DFT results

We ran r2SCAN on L12 Ir₃Sc (Pm3̄m) and found that its superconducting gap Δ is 1.2 meV, its relative width of the superconducting gap distribution is 45 %, its superconducting London penetration depth is 42 nm, its coherence length is 42 nm, its electronic heat capacity coefficient renormalised by electron-phonon coupling is 21 mJ/(K² mol of formula units) and its spin-summed density of states at the Fermi energy is 1.19 per eV per atom.